First-principles data

[DFT (PBEsol)] monoclinic AlGa2Y3N6 (Cm, No. 8): unit-cell volume = 339.1 Å³, number of formula units Z = 2
[PET-OMAD-S (machine-learned potential)] Ga5PN2Sb2 (R3m): unit-cell volume (hexagonal axes, Z = 3) = 577.9 Å³
[DFT (PBEsol)] orthorhombic Sn2Ba (Imma, No. 74): unit-cell volume (12 atoms) = 388.4 Å³, volume per atom = 32.37 Å³
[r2SCAN+U] Cs2InCrCl6 (Cmmm): unit-cell volume (Z = 4) = 1202 Å³
[DFT (PBEsol)] NaLiSO4 (I-4): unit-cell volume (14 atoms) = 190.9 Å³, volume per atom = 13.64 Å³
[r2SCAN meta-GGA] Fe4Ni (R-3m): unit-cell volume (hexagonal axes) = 174.8 Å³, number of formula units Z = 3
[r2SCAN meta-GGA] NbGe2 (Cmcm): unit-cell volume = 201.2 Å³, number of formula units Z = 4
[DFT (PBEsol)] hexagonal ordered Hf0.5Zr0.5N (P-6m2, No. 187): unit-cell volume = 46.27 Å³, number of atoms in the cell = 4, volume per atom = 11.57 Å³